First-principles data

Crystal; Theory; Electron barrier from the lower sheet into the upper [eV]
1L-MoₓW₁₋ₓS₂ (x = 0.25)/1L-MoSe₂; r²SCAN+rVV10 with HSE06 band edges; -0.0926
1L-Cu₂WS₄/1L-In2Se3-tet; r²SCAN+rVV10 with HSE06 band edges; 0.144
1L-CdPSe₃/1L-WSe₂; r²SCAN+rVV10 with HSE06 band edges; -0.326